HfZrTi2Te6 in Pm was studied in DFT-r2SCAN, where its conventional cell volume equals 271.1 Å³, its number of atoms in the cell equals 10 and its volume per atom equals 27.11 Å³.
Within DFT-r2SCAN, Ca2 Ge1 Pd2 in Fdd2, No. 43 is found to have a conventional cell volume of 855.2 Å³ and a number of atoms in the cell of 40.
Within DFT-r2SCAN, Re3 Sc2 Si1 in P6_3/mmc, No. 194 is found to have a conventional cell volume of 198.7 Å³ and a number of atoms in the cell of 12.
Within PET-OMat-S (machine-learned potential), Al1 Ga1 Ni2 in P4/mmm, No. 123 is found to have a conventional cell volume of 48.62 Å³ and a number of atoms in the cell of 4.
Pb1 Si2 in I-4m2, No. 119 was studied in DFT-r2SCAN, where its conventional cell volume (12 atoms) equals 312.2 Å³.
Within DFT-r2SCAN, Ag1 Pt4 Se8 in F-43m, No. 216 is found to have a conventional cell volume (Z = 4) of 1206 Å³.
Within PBE+D3(BJ), tungsten sulfoselenide in P-6m2, No. 187 is found to have a conventional cell volume (12 atoms) of 222.8 Å³.
Within DFT-r2SCAN, Ge3 In4 in R-3m, No. 166 is found to have a conventional cell volume (hexagonal axes, 21 atoms) of 514.1 Å³.
Co1 Li1 O8 S2 in C2/m, No. 12 was studied in r2SCAN+U, where its conventional cell volume (24 atoms) equals 263.8 Å³.
Within DFT-PBEsol, Cd1 Hg2 Mg1 Se4 in P4mm, No. 99 is found to have a conventional cell volume of 178.9 Å³ and a number of formula units Z of 1.
Ba2TiSnO6 in Fm-3m was studied in PBEsol+U, where its conventional cell volume (Z = 4) equals 531.2 Å³.
Within BEEF-vdW, Cu3BS4 in I-42m is found to have a conventional cell volume of 262.0 Å³, a number of atoms in the cell of 16 and a volume per atom of 16.38 Å³.
Mn1 Si2 Th1 in Cmcm, No. 63 was studied in DFT-r2SCAN, where its conventional cell volume equals 298.4 Å³ and its number of atoms in the cell equals 16.
Within HSEsol, Ge1 Mo6 Si2 in P-62m, No. 189 is found to have a conventional cell volume (9 atoms) of 129.2 Å³.
Within WC, Al3 Ga1 Se1 Te3 in Immm, No. 71 is found to have a conventional cell volume of 381.0 Å³ and a number of formula units Z of 2.
Mg2 Pd9 Sc1 in R-3m, No. 166 was studied in DFT-r2SCAN, where its conventional cell volume (hexagonal axes, 36 atoms) equals 610.7 Å³ and its volume per atom equals 16.97 Å³.
O6 Rh1 Sb2 in P4_2/mnm, No. 136 was studied in DFT-r2SCAN, where its conventional cell volume equals 213.8 Å³ and its number of atoms in the cell equals 18.
Ga2 Ge1 O7 Si1 in Cm, No. 8 was studied in DFT-r2SCAN, where its conventional cell volume (Z = 2) equals 242.1 Å³.
Within rigid-ion Morse (force field), Zr3GeO8 in P-43m is found to have a conventional cell volume of 131.4 Å³, a number of formula units Z of 1 and a volume per atom of 10.95 Å³.
arsenic trioxide in Fdd2, No. 43 was studied in DFT-PBEsol, where its conventional cell volume equals 738.0 Å³, its number of atoms in the cell equals 40 and its volume per atom equals 18.45 Å³.
Within DFT-r2SCAN, Ga4 In1 Zn1 in C2/m, No. 12 is found to have a conventional cell volume of 464.6 Å³ and a number of formula units Z of 4.
Within PET-OMat-S (machine-learned potential), CSi2 in C2/m is found to have a conventional cell volume (Z = 4) of 161.1 Å³.
Within DFT (LDA), Ga1 H4 In1 Rb2 in Amm2, No. 38 is found to have a conventional cell volume of 316.7 Å³, a number of formula units Z of 2 and a volume per atom of 19.79 Å³.
Ag3 Co3 Cu1 in R3m, No. 160 was studied in DFT-r2SCAN, where its conventional cell volume (hexagonal axes, 21 atoms) equals 291.1 Å³.